DFT results

Cu8Au4Ga [Pmm2] / r²SCAN / density of states at the Fermi level with spin-orbit coupling: 0.26 per eV per atom
Rb2Mn3S4 [Ibam] / r2SCAN+rVV10 shifted to the HSE06 gap / long-wavelength refractive index: 2.11 / ε_∞: 4.44 / refractive index at a wavelength of 589 nm: 2.19 / long-wavelength birefringence: 0.097 / birefringence value (Δn) at λ = 589 nm: 0.120 / Abbe's number: 17
Cu2CdSiSe4 [I-42m] / r²SCAN (remark: signs depend on the cell's orientation) / piezoelectric matrix element d14 (strain-charge form): -5.2 pC/N / piezoelectric matrix element d36 (strain-charge form): -2.0 pC/N
Ba2IrGa2 [R-3m] / r2SCAN+rVV10 / theoretical density: 6.50 g cm⁻³
half-Heusler ZrIrSb / r²SCAN (remark: signs depend on the cell's orientation) / optical-phonon contribution to the Pockels tensor element r41: -1.18 pm/V
WTlOBr4 [C2/m], biaxial ε_∥ = -0.8%, (100) plane / r2SCAN+rVV10 / V/N: 25.6 Å^3/atom
RhF3(10-14) deposited on GaAs(110) / r2SCAN+rVV10 / ideal work of separation (W_sep): 1.97 J m-2 / minimum distance across the interface d_min: 1.92 angstrom / interface dipole: 3.38 eV
cadmium sulfite-II [P21/c] / r²SCAN / formation energy: -1.35 eV per atom